Task: estimate the HSE06 + SOC result for In1 La1 S3 (space group Pnma).
Answer: S_undoped(900 K) with DOS scattering -861 μV K⁻¹

Task: estimate the HSE06 + SOC result for Bi2S3 (bismuth trisulfide) (space group R-3m).
Answer: S_undoped(300 K) with DOS scattering -858 μV K⁻¹, S_undoped(600 K) with DOS scattering -499 μV K⁻¹ and S_undoped(900 K) with DOS scattering -353 μV K⁻¹

Task: estimate the HSE06 + SOC result for zincblende Ge0.5Si0.5.
Answer: S_undoped(600 K) with DOS scattering 321 μV K⁻¹ and S_undoped(900 K) with DOS scattering 187 μV K⁻¹

Task: estimate the r²SCAN + SOC result for Cu1 P3 Si2 (space group Imm2) (remark: The undoped crystal's own electrons and holes change the coefficient by 10 μV/K or more up to 10²⁰ per cm³ at 300 K, up to 10²⁰ at 600 K and up to 10²⁰ at 900 K, and the second set's often at heavier doping and lower temperature too. Those values, of which some even have their sign reversed, hang on the overlap, and on giving electrons and holes the same relaxation time. r2SCAN can close a real gap. HSE06 gives these bands a gap of 0.27 eV).
Answer: S_undoped(300 K) with DOS scattering -25 μV K⁻¹, S_undoped(600 K) with DOS scattering -17 μV K⁻¹ and S_undoped(900 K) with DOS scattering -8 μV K⁻¹

Task: estimate the r²SCAN + SOC result for Cs2 Te5 (space group Cmcm) (remark: The undoped crystal's own electrons and holes change the coefficient by 10 μV/K or more up to 10¹⁸ per cm³ at 600 K and up to 10¹⁹ at 900 K, and the second set's often at heavier doping and lower temperature too. Those values, of which some even have their sign reversed, hang on the gap, and on giving electrons and holes the same relaxation time. r2SCAN usually makes a gap too narrow. HSE06 gives these bands a gap of 0.83 eV).
Answer: S_undoped(300 K) with DOS scattering 123 μV K⁻¹, S_undoped(600 K) with DOS scattering 13 μV K⁻¹ and S_undoped(900 K) with DOS scattering -55 μV K⁻¹

Task: estimate the r²SCAN + SOC result for HfTiS6 (space group Pm) (remark: The undoped crystal's own electrons and holes change the coefficient by 10 μV/K or more up to 10¹⁹ per cm³ at 900 K, and the second set's often at heavier doping and lower temperature too. Those values hang on the gap, and on giving electrons and holes the same relaxation time. r2SCAN usually makes a gap too narrow. HSE06 gives these bands a gap of 1.46 eV).
Answer: S_undoped(600 K) with DOS scattering -56 μV K⁻¹ and S_undoped(900 K) with DOS scattering -77 μV K⁻¹

Task: estimate the r²SCAN + SOC result for SiP (space group R-3m) (remark: The undoped crystal's own electrons and holes change the coefficient by 10 μV/K or more up to 10¹⁸ per cm³ at 600 K and up to 10¹⁹ at 900 K, and the second set's often at heavier doping and lower temperature too. Those values hang on the gap, and on giving electrons and holes the same relaxation time. r2SCAN usually makes a gap too narrow. HSE06 gives these bands a gap of 1.09 eV).
Answer: S_undoped(600 K) with DOS scattering 399 μV K⁻¹ and S_undoped(900 K) with DOS scattering 300 μV K⁻¹

Task: estimate the HSE06 + SOC result for As2 Cs2 Sn1 (space group Ibam).
Answer: S_undoped(900 K) with DOS scattering -488 μV K⁻¹